Calculated properties

Compound & Symmetry & System & Functional & Remark & Result \\
\hline
CsLuW2O8 & P2/c & - & r2SCAN & without LO-TO splitting & ω_max(Γ) 981 1/cm \\
MgZn₂Zr & P4/mmm, #123 & - & r2SCAN & - & Vzz at the Mg nucleus -0.14 ×10²¹ V/m²; Mg quadrupolar asymmetry parameter ηQ 0.00; Mg quadrupolar coupling constant CQ (absolute value) 0.680 MHz; max. NQR freq. (Mg) 0.204 MHz; Vzz at the Zr nucleus 3.00 ×10²¹ V/m²; Zr quadrupolar asymmetry parameter ηQ 0.00 \\
Se₄SnZr & P2₁/m, #11 & - & PET-OMAD-S+D3(BJ) (machine-learned potential) & - & G_VRH 25.62 GPa; Young's modulus (Voigt–Reuss–Hill average) 64.15 GPa; Poisson's ratio (Hill) 0.252 \\
C₆H₆AgBF₄N₄ & Pc, #7 & electron transport & r2SCAN+SOC & - & Seebeck coefficient at 600 K and a carrier concentration of 1e+18 cm⁻³ -737 μV/K; Seebeck coefficient at 600 K and a carrier concentration of 1e+19 cm⁻³ -539 μV/K; Seebeck coefficient at 600 K and a carrier concentration of 1e+20 cm⁻³ -340 μV/K; Seebeck coefficient at 600 K and a carrier concentration of 1e+21 cm⁻³ -144 μV/K \\
BaCa₂In₂Sr & P3̄m1, #164 & - & r2SCAN & - & N_5d(EF) of Ba in states/(eV·Ba atom) 0.66; N_4d(EF) of Sr in states/(eV·Sr atom) 0.47; N_3d(EF) of Ca in states/(eV·Ca atom) 0.43; N_5s(EF) of In in states/(eV·In atom) 0.012; N_5p(EF) of In in states/(eV·In atom) 1.17 \\
AlIrRhZn(110) surface & F4̄3m, #216 & 8.4 Å film & PBEsol & doubtful & near-Fermi-level density of states (DOS, window half-width ≈ 0.2 eV) 0.547 states/eV per atom \\
KTaSiO5 & C2/c & - & HSE06 & - & calculated lowest direct bandgap 5.18 eV; calculated band-gap energy (incl. SOC) 5.07 eV; calculated minimum vertical band gap in the presence of SOC 5.13 eV \\
LaYIrZn & F-43m & - & r2SCAN & - & Drude plasma energy ħΩ_p 4.70 eV; RMS Fermi velocity 6.19 ×10⁵ m/s; resistivity–mean free path product (ρλ) 13.8 ×10⁻¹⁶ Ω m² \\
Fe₃Zn & P4₂/mcm, #132 & - & r2SCAN & - & total magnetic moment per atom 2.0 Bohr magnetons per atom \\
S₃Th₂ & Pnma, #62 & - & SCAN & - & calculated VBM–CBM gap 0.0 eV \\
As₂Ru₂Sr & I4/mmm, #139 & - & r2SCAN & - & Ru quadrupolar coupling constant CQ (absolute value) 43.6 MHz; max. NQR freq. (Ru) 13.1 MHz; Vzz at the As nucleus 1.25 ×10²¹ V/m²; As quadrupolar asymmetry parameter ηQ 0.00; As quadrupolar coupling constant CQ (absolute value) 9.42 MHz; max. NQR freq. (As) 4.71 MHz \\
TiVCu4In2 & P4/mmm & - & r2SCAN & - & Vzz at the Ti nucleus -0.16 ×10²¹ V/m²; Ti quadrupolar asymmetry parameter ηQ 0.66; Ti quadrupolar coupling constant CQ (absolute value) 0.953 MHz; max. NQR freq. (Ti) 0.195 MHz; Vzz at the V nucleus 1.11 ×10²¹ V/m²; V quadrupolar asymmetry parameter ηQ 0.95 \\